First-principles data

Q: What does r2SCAN+U give for Fe2(SeO3)3·H2O in P21/c?
A: The electron effective mass for density of states calculations is 26 m_e, the effective density of states in the conduction band at room temperature is 3.3e+21 per cm³, the ΔE to next CB (same spin) is 0.00 eV, the hole effective mass mh* is 6.1 m_e, the hole DOS effective mass is 5.2 m_e and the VB effective density of states at room temperature is 3e+20 per cm³.